Simulation summary

Rb3K3NiO4 (P63mc) by PBE+U (remark: another spin order may be lower) -> magnetic moment per formula unit 2.00 μB
NaIn7Sb7 (P-3m1) by r2SCAN+rVV10 -> magnetic moment per formula unit 0.00 μB
Pd3Pb3Bi4 (Fmmm) by r2SCAN+rVV10 -> magnetic moment per formula unit 0.00 μB
HfWTi2O8 (Imm2, #44) by DFT (r2SCAN) (remark: another spin order may be lower) -> magnetic moment per formula unit 2.00 μB